Simulation summary

formula  space group  method  remark  mean altermagnetic spin-splitting energy calculated with the HSE06 hybrid functional [eV]
CeLi$_2$MnO$_4$  I-4m2, no. 119  a test of r²SCAN+U's magnetic order (no splitting calculated)  not an altermagnet  0.000
Fe$_2$O$_5$Si  I4$_1$/amd, no. 141  HSE06  -  0.108